Calculated properties

compound; space group; functional; remark; formation energy from the elements [eV per atom]
monoclinic C2H8NO2P; P21/c; r²SCAN+rVV10; -; -0.66
monoclinic AgCuO3; Cc; r2SCAN meta-GGA; -; -0.29
monoclinic AuAsS; Cm; TM; doubtful: it includes the strain energy of another functional's geometry; 0.13
ScAgV2O7; C2; HSE06 hybrid DFT; -; -2.50